Crystal & Symmetry & Case & Functional & Remark & Mean phonon thermal conductivity at 300 K from Boltzmann transport with the HSE06 hybrid functional [W/(m·K)] & κ$_L$ along the lowest-κ$_L$ direction (HSE06, 300 K) [W/(m·K)] & HSE06 anisotropy ratio (max/min) of the lattice thermal conductivity at 300 K \\
\hline
ZnCuF$_4$ & #12 & temperature: 300 & Boltzmann equation in the hybrid HSE06 & without scattering by spins & 5.51 & 3.87 & 1.8 \\